| formula | space group | theory | mixing enthalpy with respect to I41/amd TiO2 and I41/amd ZrO2 [meV atom⁻¹] |
|---|---|---|---|
| Zr3TiO8 | C222, No. 21 | PBE | 16.62 |